DFT results

We ran DFT-PBEsol on B11 TiAg in P4/nmm and found that its unit cell volume is 66.48 Å³ and its number of atoms in the cell is 4. When Ni4PdMo in F-43m is calculated with PET-OMat-S (machine-learned potential), the conventional cell volume is 290.4 Å³ and the number of atoms in the cell is 24. When NiCoFe2 in I-4m2 is calculated with PET-OMat-S (machine-learned potential), the unit-cell volume is 90.34 Å³, the number of formula units Z is 2 and the volume per atom is 11.29 Å³. When W2Mo2S3Te5 in Pm is calculated with rev-vdW-DF2, the unit cell volume is 269.7 Å³, the number of atoms in the cell is 12 and the volume per atom is 22.47 Å³. When OsSi in Pm-3m is calculated with DFT-PBE, the conventional cell volume (2 atoms) is 25.96 Å³. When B4P2AsSb in Pmm2 is calculated with PET-MAD-S 1.6 (machine-learned potential), the conventional cell volume (Z = 1) is 108.7 Å³ and the volume per atom is 13.58 Å³. We ran DFT-PBEsol on Hg3Cd3Se2TeS3 in Cm and found that its conventional cell volume (Z = 2) is 662.2 Å³. We ran DFT-r2SCAN on InCo2Y in Pmma and found that its unit cell volume is 145.3 Å³ and its number of atoms in the cell is 8. We ran DFT-r2SCAN on CuHf6N4 in P-3m1 and found that its unit cell volume is 151.1 Å³ and its number of atoms in the cell is 11. We ran DFT-PBEsol on AlIn2N3 in Cmc2_1 and found that its conventional cell volume (Z = 4) is 325.2 Å³. When HfOCl2 in Immm is calculated with r2SCAN+rVV10, the volume of the conventional unit cell (8 atoms) is 172.2 Å³. When Ta4SiC2As in P-6m2 is calculated with vdW-DF2, the volume of the conventional unit cell (8 atoms) is 120.4 Å³. We ran DFT-PBEsol on ZrMnO3 in R-3 and found that its conventional cell volume (hexagonal axes, Z = 6) is 358.1 Å³. When GaAl3Cu2Pt8La2 in Pm is calculated with DFT-PBEsol, the cell volume V is 272.0 Å³ and the number of atoms in the cell is 16. We ran DFT-PBEsol on Co2ZnGe2 in P-3m1 and found that its unit cell volume is 65.56 Å³, its number of formula units Z is 1 and its volume per atom is 13.11 Å³. When C15H10N2S in P-1 is calculated with r2SCAN+rVV10, the conventional cell volume (56 atoms) is 575.7 Å³.